lithium aluminum iodide (#82) (-1.5% biaxial strain in the (100) plane, other dimensions held) was studied in DFT (PBEsol) (remark: without LO-TO splitting), where its highest optical phonon frequency at Γ equals 337 1/cm.

Within DFT (PBEsol), a (100)-oriented surface of ordered ZnS$_{0.6}$Se$_{0.4}$ (#44) (3.9 Å film) is found to have a surface EA of 3.29 eV.

Ag4InBi (F-43m) was studied in r2SCAN meta-GGA, where its volume per atom equals 20.9 Å³/atom.

Hafnium-vacancy-assisted migration of hafnium-site zirconium in monoclinic hafnium(IV) oxide (#14) (-4 charge state) was studied in HSE06 hybrid DFT, where its [0 0 1] migration barrier equals 3.24 eV and its maximum saddle-point energy of jumps in which the solute moves equals 2.08 eV.

ordered Mg$_{0.2}$Cd$_{0.8}$O (#87) was studied in r2SCAN + SOC (remark: The undoped crystal's own electrons and holes change the coefficient by 10 μV/K or more up to 10¹⁹ per cm³ at 600 K and up to 10²⁰ at 900 K, and the second set's often at heavier doping and lower temperature too. Those values, of which some even have their sign reversed, hang on the gap, and on giving electrons and holes the same relaxation time. r2SCAN usually makes a gap too narrow. HSE06 gives these bands a gap of 1.33 eV), where its Seebeck coefficient at zero doping and T = 600 K equals -287 μV K⁻¹ and its Seebeck coefficient at zero doping and T = 900 K equals -184 μV K⁻¹.

Within r2SCAN meta-GGA, ScZrS (#129) is found to have a computed band gap E$_g$ of 0.00 eV.

beta-HfB$_2$O$_5$ was studied in r2SCAN meta-GGA, where its percentage lattice strain Δa/a at 1% volume dilatation equals 0.39, its axial strain ε$_b$ (%) at a volume strain of 1% equals 0.27 and its percent expansion of the c axis for 1% volume expansion equals 0.33.

Within r2SCAN meta-GGA, a (10$\bar{1}$0)-oriented surface of BaAu$_5$ (#191) (outermost layer a half-occupied layer of Au, subsurface 2 Au and, on the other side, outermost layer a half-occupied layer of Au, subsurface BaAu) is found to have a mean surface excess energy per unit area of 0.77 J/m2 and an azimuthally averaged mean surface stress (tensile > 0) of 0.8 N/m.

Within r2SCAN with HSE06 band edges, a $\mathrm{Ta_{i}}$ center in Y$_3$TaO$_7$ (#20) is found to have a (5+/4+) level relative to the valence band maximum of 3.45 eV, a (5+/4+) level's depth below the conduction band minimum of 1.70 eV, a (+/0) level relative to the valence band maximum of 3.91 eV, a (+/0) level's depth below the conduction band minimum of 1.24 eV, a (0/−) level relative to the valence band maximum of 3.95 eV and a (0/−) level's depth below the conduction band minimum of 1.20 eV.

orthorhombic Ba$_3$P$_4$ (010) deposited on orthorhombic CaPtO$_3$ (010) was studied in r2SCAN+rVV10 with HSE06 band edges, where its valence band lineup (Ba$_3$P$_4$ measured from CaPtO$_3$) equals 1.18 eV and its conduction band lineup (Ba$_3$P$_4$ measured from CaPtO$_3$) equals -0.86 eV.

KTa0.5Nb0.5O3/BaTiO3 on La0.5Bi0.5ScO3(001) was studied in a dielectric-dependent hybrid + SOC, where its valence band lineup (KTa$_{0.5}$Nb$_{0.5}$O$_3$ measured from BaTiO$_3$) equals -0.188 eV, its computed band gap E$_g$ of KTa$_{0.5}$Nb$_{0.5}$O$_3$ equals 3.199 eV and its computed band gap E$_g$ of BaTiO$_3$ equals 3.119 eV.

Within r2SCAN meta-GGA, Pd$_7$Sb$_3$ (#12) is found to have a NN Pd–Sb separation of 2.63 Å.

CeRu₂CP (Cmcm) was studied in r2SCAN meta-GGA, where its shear modulus G equals 83.4 GPa, its E-modulus equals 218 GPa, its Poisson's ratio equals 0.31, its calculated density equals 8.47 g/cm^3, its B equals 186 GPa and its universal anisotropy index A^U equals 0.24.

Within r2SCAN meta-GGA, Ti8C3N (P63mc) is found to have a formation energy of -0.89 eV per atom.

Within PBEsol+DMFT, TaCoTe$_5$ (#63) is found to have a largest screened d-shell local moment in the paramagnetic phase of 0.124 μ_B, a max. d-shell μ$_{inst}$ of 1.319 μ_B and a quasiparticle mass renormalization of 1.103.

The (10-12) surface of La3Te2S (P-3m1) was studied in r2SCAN meta-GGA (remark: on (10−12), O next to La, H to S), where its dissociation barrier of adsorbed H$_2$O (r2SCAN) equals 0.82 eV, its r²SCAN barrier height E$_b$ for dissociative chemisorption of gaseous H$_2$O equals 0.12 eV, its H$_2$O dissociated-state energy with the fragments next to each other (r2SCAN meta-GGA) equals 0.11 eV and its H$_2$O dissociation TS energy (r2SCAN) equals 0.12 eV.

Nb$_6$AlPb (#200) was studied in PBEsol+DMFT, where its largest screened d-shell local moment in the paramagnetic phase equals 0.171 μ_B, its max. d-shell μ$_{inst}$ equals 1.746 μ_B and its quasiparticle mass renormalization equals 1.145.

A (100)-oriented surface of ordered In$_{0.5}$Al$_{0.5}$Sb (#115) (11.2 Å film) was studied in PBEsol+D3 (remark: doubtful: it includes the strain energy of another functional's geometry), where its E$_{surf}$ equals 0.69 J/m2.

Within r2SCAN+rVV10, LiZnAlS$_3$ (#36) is found to have a weighted surface energy of the Wulff shape of 0.58 J/m2, a percentage area of the main crystallographic form in the equilibrium habit of 41 %, a flatness of the equilibrium crystal habit of 2.02 and an energy of formation for a particle 5 nanometres in size of -1.180 eV per atom.

Sc$_5$RuAl$_4$ (#123) was studied in r2SCAN meta-GGA, where its L* value equals 80, its a* equals 0.00, its b* (CIELAB color) equals 4 and its colour coordinate C* (CIELAB) equals 5.

Within r2SCAN meta-GGA, ordered Ge$_{0.5}$Si$_{0.5}$H (#198) is found to have a volume per atom of 15.8 Å³/atom.

Within r2SCAN + SOC, Ag$_2$ZrTe$_3$ (#12) (remark: The undoped crystal's own electrons and holes change the coefficient by 10 μV/K or more up to 10¹⁹ per cm³ at 600 K and up to 10²⁰ at 900 K, and the second set's often at heavier doping and lower temperature too. Those values hang on the gap, and on giving electrons and holes the same relaxation time. r2SCAN usually makes a gap too narrow) is found to have a σ/τ (undoped, best-conducting axis, 300 K) of 0.00040 ×10¹⁸ per Ω m s, a σ/τ (undoped, best-conducting axis, 600 K) of 0.12 ×10¹⁸ per Ω m s, a σ/τ (undoped, best-conducting axis, 900 K) of 0.99 ×10¹⁸ per Ω m s, an undoped conductivity-to-relaxation-time ratio in the second most conductive principal direction at 300 K of 0.00031 ×10¹⁸ per Ω m s, an undoped conductivity-to-relaxation-time ratio in the second most conductive principal direction at 600 K of 0.079 ×10¹⁸ per Ω m s and an undoped conductivity-to-relaxation-time ratio in the second most conductive principal direction at 900 K of 0.54 ×10¹⁸ per Ω m s.

Li₂ZnGeS₄ (Pc) was studied in r2SCAN meta-GGA, where its elastic constant C$_{44}$ equals 24.7 GPa, its elastic constant C$_{55}$ equals 23.1 GPa, its elastic constant C$_{66}$ equals 17.9 GPa, its elastic constant C$_{15}$ equals -0.1 GPa, its elastic constant C$_{25}$ equals -0.3 GPa and its elastic constant C$_{35}$ equals 0.8 GPa.

Within r2SCAN+rVV10, RaAg$_2$SnSe$_4$ (#23) is found to have a b-axis hole mass m$_h$,b of 0.29 mₑ, a hole mass along the a-axis of 0.40 mₑ and a m$_h$* along c of 0.64 mₑ.